| Formula | Symmetry | Method | Distance to the convex hull [meV/atom] | Cohesive energy Ec [eV per atom] | N(EF) [per eV per atom] | Unrenormalised electronic heat capacity coefficient [mJ/(mol K²)] | Theoretical density [g/cm3] | Formation enthalpy with spin-orbit coupling [eV per atom] |
|---|---|---|---|---|---|---|---|---|
| Ba2UCu2As4 | C2/m | r2SCAN+rVV10 | 2 | 4.35 | 0.58 | 12.24 | 7.00 | -0.917 |